Simulation summary

Ti3Rh2Zn3 [P-62m]; r2SCAN; volume: 15.4 Å³ per atom